Simulation summary

According to MACE-MPA-0 (machine-learned potential), monoclinic TaWGe2Si2 in No. 12 has a unit cell volume (Z = 2) of 179.0 Å³.
According to DFT-r2SCAN, orthorhombic Ta4Nb4Pb in No. 44 has a unit cell volume (18 atoms) of 337.6 Å³.
At the DFT-PBE level, MnP-type nickel monogermanide shows a cell volume V (Z = 4) of 109.6 Å³.
At the DFT-PBEsol level, beta-zirconium shows a unit cell volume (2 atoms) of 43.70 Å³.
At the DFT-PBEsol level, Cs2SnBr4I2 in I4/mmm shows a conventional cell volume of 681.9 Å³ and a number of atoms in the cell of 18.
At the DFT-PBEsol level, orthorhombic Mg3Ir2Cu in No. 65 shows a volume of the unit cell of 176.4 Å³ and a number of atoms in the cell of 12.
At the PET-OMat-S (machine-learned potential) level, monoclinic PbSi2CGe2 in No. 8 shows a conventional cell volume of 494.4 Å³ and a number of atoms in the cell of 24.
According to DFT-r2SCAN, orthorhombic Sc4ZnS2 in No. 63 has a cell volume (Z = 4) of 548.0 Å³.
At the PBE+D3 level, orthorhombic SrSn2Se4 in No. 43 (remark: it relaxed far from the starting structure) shows a cell volume V (224 atoms) of 6530 Å³.
According to MACE-MPA-0 (machine-learned potential), Ba2YNbO6 in Fm-3m has a cell volume of 626.9 Å³ and a number of formula units Z of 4.
According to DFT-PBEsol, chalcopyrite silver gallium ditelluride has a unit-cell volume (16 atoms) of 476.1 Å³ and a volume per atom of 29.75 Å³.
At the PET-OMAD-S (machine-learned potential) level, B3PAsSb in P3m1 shows a volume of the conventional unit cell of 85.57 Å³ and a number of atoms in the cell of 6.
At the DFT (LDA) level, orthorhombic SiSn in No. 51 shows a volume of the unit cell of 103.9 Å³, a number of atoms in the cell of 4 and a volume per atom of 25.97 Å³.
At the PET-OMat-S+D3(BJ) (machine-learned potential) level, hexagonal ZrS2 (zirconium disulphide) in No. 186 shows a cell volume V (Z = 2) of 132.3 Å³.
According to DFT-PBEsol, Tl8SeS4Te3 in Cmm2 has a unit-cell volume of 898.3 Å³, a number of formula units Z of 2 and a volume per atom of 28.07 Å³.
According to PET-OMat-S (machine-learned potential), hcp zinc metal (remark: doubtful: it relaxed to a cell whose proportions differ from the given one's by over 8%) has a unit cell volume of 30.13 Å³ and a number of atoms in the cell of 2.
According to DFT-PBEsol, cubic Ca2Rh in No. 225 has a volume of the conventional unit cell (Z = 4) of 316.2 Å³.
According to DFT-r2SCAN, trigonal Ga4AlBAs6 in No. 156 has a cell volume of 255.7 Å³ and a number of atoms in the cell of 12.
At the r2SCAN+D3(BJ) level, monoclinic V2CP2 in No. 12 shows a unit cell volume of 113.1 Å³, a number of formula units Z of 2 and a volume per atom of 11.31 Å³.
At the DFT (LDA) level, cubic KNaRbIrH6 in No. 216 shows a volume of the unit cell of 544.4 Å³ and a number of formula units Z of 4.
At the MACE-MPA-0 (machine-learned potential) level, monoclinic In2GaSb3 in No. 8 shows a volume of the unit cell of 813.6 Å³ and a number of atoms in the cell of 24.
According to DFT-r2SCAN, trigonal CaTaSbO6 in No. 149 has a volume of the unit cell of 120.5 Å³, a number of formula units Z of 1 and a volume per atom of 13.39 Å³.
At the r2SCAN+rVV10 level, rhombohedral Zn3WO6 in No. 146 shows a cell volume (hexagonal axes, Z = 3) of 318.3 Å³.
At the PET-OMAD-S (machine-learned potential) level, rhombohedral InGaO3 in No. 148 shows a conventional cell volume (hexagonal axes) of 335.8 Å³ and a number of atoms in the cell of 30.
At the DFT (LDA) level, monoclinic Ga3AlN2AsP in No. 8 shows a unit-cell volume (16 atoms) of 245.4 Å³ and a volume per atom of 15.34 Å³.
At the PET-OMAD-S (machine-learned potential) level, tetragonal KNaTl2Cl8 in No. 82 shows a unit cell volume of 676.2 Å³ and a number of formula units Z of 2.
At the MACE-MPA-0 (machine-learned potential) level, monoclinic Zn3Hg3Se4Te2 in No. 8 shows a unit cell volume (24 atoms) of 697.7 Å³ and a volume per atom of 29.07 Å³.
According to DFT-HSE06, orthorhombic CaGa2Se2Te2 in No. 66 has a cell volume of 807.7 Å³ and a number of formula units Z of 4.
According to DFT (LDA), rhombohedral CaCl2 (calcium dichloride) in No. 166 (remark: doubtful: it relaxed to a cell whose proportions differ from the given one's by over 8%) has a unit cell volume (hexagonal axes, Z = 3) of 223.5 Å³ and a volume per atom of 24.84 Å³.
According to DFT-r2SCAN, CsMg4P3 in P4/mmm has a unit cell volume of 201.4 Å³ and a number of atoms in the cell of 8.
According to DFT-PBEsol, orthorhombic K2Pd3Te4 in No. 69 has a volume of the unit cell of 1040 Å³ and a number of formula units Z of 4.
At the DFT-PBE level, AgNbO3 in C2/c shows a conventional cell volume of 689.2 Å³, a number of formula units Z of 8 and a volume per atom of 17.23 Å³.